Calculated properties

Formula  Symmetry  Theory  Remark  E<sub>f</sub> [eV/atom]  observed
Sr<sub>5</sub>SnSi<sub>2</sub>  No. 140  DFT-r2SCAN  -  -0.62  -
Hf3TiN3  R3m  SevenNet-0 (machine-learned potential)  -  -1.54  -
Hf<sub>2</sub>PS<sub>2</sub>  No. 194  r²SCAN+rVV10  -  -1.61  -
Tl<sub>2</sub>GaPaCl<sub>8</sub>  No. 10  r²SCAN+rVV10  -  -1.57  -
K10Se4S  I4/m  r²SCAN+rVV10  -  -1.29  -
BaSrFe4O8  P-31m  DFT-r2SCAN  not the ground state  -2.08  -
CsSnI<sub>3</sub>  No. 62  DFT-r2SCAN  it relaxed far from the starting structure  -1.07  -
Ti<sub>2</sub>C  No. 63  SCAN  doubtful: it includes the strain energy of another functional's geometry  -0.71  -
Cs<sub>2</sub>KRbSeS  No. 24  DFT-r2SCAN  -  -1.24  -
Cs<sub>4</sub>Sb<sub>2</sub>O<sub>5</sub>  No. 8  optB88-vdW  -  -1.73  -
Hf2V3Ni  R-3m  DFT-r2SCAN  -  -0.17  -
Pt2Ag3  P42/m  vdW-DF3-opt1  doubtful: it includes the strain energy of another functional's geometry  0.01  -
Zr<sub>6</sub>SiAs<sub>2</sub>  No. 189  DFT-HSE06  -  -1.03  -
Pr<sub>2</sub>Co<sub>2</sub>Al  No. 71  DFT-r2SCAN  -  -0.12  -
Zn<sub>3</sub>N<sub>2</sub>  No. 194  DFT-HSE06  -  0.08  Zn3N2 (Ia-3): formation enthalpy -5.4 kcal/mol (298.15 K)
Zr<sub>2</sub>CTe  No. 194  r²SCAN+rVV10  -  -1.08  -